Formula & Symmetry & Method & Result \\
\hline
WRu2Ir & Amm2 & r2SCAN meta-GGA & unit-cell volume (Z = 4) 226.4 Å³ \\
Re4Fe2PdNi3 & P4mm & MACE-MPA-0 (machine-learned potential) & unit-cell volume 130.8 Å³; number of formula units Z 1 \\